First-principles data

| crystal | space group | method | remark | formation energy [eV per atom] |
|---|---|---|---|---|
| triclinic Sn2TiTlCl8 | P-1, #2 | r²SCAN+U+rVV10 | - | -1.4 |
| orthorhombic VNa2Cl4 | Cmmm, #65 | r²SCAN+U | - | -1.9 |
| tetragonal PdY2Sb2 | P-4m2, #115 | r²SCAN | - | -1.3 |
| hexagonal AuBaSb | P6_3/mmc, #194 | r²SCAN | - | -1.1 |
| CsMn6Ir4As2 | I4/mmm | r²SCAN | - | -0.5 |
| rhombohedral La7TlCl12 | R-3, #148 | r²SCAN+rVV10 | - | -2.3 |
| hexagonal Zn3Pt2La | P6/mmm, #191 | r²SCAN | - | -0.8 |
| C8H6Cl2O2 | P-1 | r²SCAN+rVV10 | - | -0.3 |
| Ag2Ni2TeO6 | C2/m | HSE06 | doubtful: it includes the strain energy of another functional's geometry | -0.9 |
| rhombohedral AlNiIrTa | R3m, #160 | MACE-MPA-0 (machine-learned potential) | doubtful | -0.6 |
| orthorhombic aluminum niobate (AlNbO4) | Cmmm, #65 | LDA | doubtful: it includes the strain energy of another functional's geometry | -3.2 |
| tetragonal NiCoMn6 | P4/mmm, #123 | r²SCAN | - | -0.1 |
| cubic Rh7Ti | Fm-3m, #225 | BLYP | - | -0.3 |
| trigonal Bi6PtNi2 | P-31m, #162 | r²SCAN+rVV10 | - | -0.1 |
| ScPd4Zn3 | R-3m | r²SCAN | - | -0.7 |
| C6H5Cl2NaO4S | P21/c | r²SCAN+rVV10 | - | -0.6 |
| monoclinic Bi3LiO8 | C2/m, #12 | mBEEF | - | -0.9 |
| monoclinic RhCa4Sb | C2/c, #15 | r²SCAN | - | -0.7 |
| cubic YKRb2F6 | Fm-3m, #225 | GGA-PBEsol | - | -3.3 |
| trigonal TaTi3Se8 | P-3m1, #164 | rev-vdW-DF2 | - | -1.1 |
| La3AuO | Pnma | r²SCAN | - | -1.6 |
| rhombohedral Yb2SbI | R-3m, #166 | r²SCAN+rVV10 | - | -1.4 |
| monoclinic GaHgTeSeI | Cm, #8 | r²SCAN+rVV10 | - | -0.4 |
| MoIr | Amm2 | r²SCAN | - | -0.2 |
| cubic InAlSc2 | Fm-3m, #225 | SevenNet-0 (machine-learned potential) | - | -0.5 |
| Nb6Mo3Ru | P21/m | r²SCAN | - | -0.2 |
| hexagonal InCu6Au | P-6m2, #187 | r²SCAN | - | 0.0 |
| trigonal Cu3Au4Co | P3m1, #156 | GGA-PBEsol | - | 0.1 |
| orthorhombic CaSr2O3 | Fddd, #70 | r²SCAN | - | -3.0 |
| monoclinic Lu3Y2LaO9 | Cm, #8 | GGA-PBEsol | - | -3.6 |
| rhombohedral ZnRh4Zr2Sc | R-3m, #166 | r²SCAN | - | -0.9 |
| trigonal AuRh2Ba6 | P-31m, #162 | r²SCAN | - | -0.3 |